DFT results

Task: estimate the r2SCAN+U+rVV10 result for K2CrBr4 (No. 123).
Answer: mean Cr spin moment together with the spin it induces in its surroundings 4 μB

Q: What does r2SCAN give for AgMoBr6 (R-3)?
A: The mean Mo spin moment together with the spin it induces in its surroundings is 1 μB.

Task: estimate the r2SCAN+U+rVV10 result for RbCoBr3 (No. 194).
Answer: mean Co spin moment together with the spin it induces in its surroundings 3 μB

Task: estimate the r2SCAN+U+rVV10 result for CoMnO4 (P2/m).
Answer: mean Co spin moment together with the spin it induces in its surroundings 1 μB and mean Mn spin moment together with the spin it induces in its surroundings 3 μB

Task: estimate the r2SCAN+U+rVV10 result for AgBiMnCl6 (No. 163).
Answer: mean Mn spin moment together with the spin it induces in its surroundings 5 μB

Task: estimate the r2SCAN result for troilite (FeS) (P-62c).
Answer: mean Fe spin moment together with the spin it induces in its surroundings 3.52 μB